## tetragonal Mg2YZn2 in I4/mmm, tetragonal
r2SCAN results
mean Bader atomic volume of yttrium: 18.6 Å³
mean Bader atomic volume of magnesium: 8.3 Å³
mean Bader atomic volume of zinc: 34.8 Å³